DFT results

With r²SCAN+rVV10, we obtain for monoclinic C4H10CuN2O4 [C2/m] a layer spacing in the crystal of 3.56 Å and a shortest contact between layers of 2.06 Å.
Calculations on orthorhombic GaSBr [Pca2_1] with r²SCAN+rVV10 yield a layer spacing in the crystal of 8.06 Å and a shortest contact between layers of 3.84 Å.
Calculations on Ra(PF6)2 [P1] with r²SCAN+rVV10 yield a layer spacing in the crystal of 8.81 Å and a shortest contact between layers of 2.79 Å.
With r²SCAN+rVV10, we obtain for monoclinic Ba4NiPd [C2/c] a layer spacing in the crystal of 8.92 Å and a shortest contact between layers of 4.49 Å.